r2SCAN meta-GGA run on BaSr3Sn2Te6 (space group Cm) finished: conventional cell volume = 895.2 Å³, number of formula units Z = 2
HSE06 hybrid DFT run on Ni12AlAs3 (space group P4/mmm) finished: unit cell volume = 176.3 Å³, number of atoms in the cell = 16, volume per atom = 11.02 Å³
r2SCAN meta-GGA run on Bi2O3 (space group Fdd2) (remark: doubtful: it relaxed to a cell whose proportions differ from the given one's by over 8%) finished: volume of the conventional unit cell = 976.7 Å³, number of formula units Z = 8
DFT (PBEsol) run on Mg2Mn2S3Te (space group Pm) finished: conventional cell volume = 159.6 Å³, number of formula units Z = 1